Task: estimate the MACE-MPA-0 (machine-learned potential) result for B1 scandium monophosphide.
Answer: volume of the unit cell 150.0 Å³, number of atoms in the cell 8 and volume per atom 18.74 Å³

Q: What does r²SCAN+rVV10 give for α-MoO3 in Pnma?
A: The unit cell volume (16 atoms) is 197.8 Å³.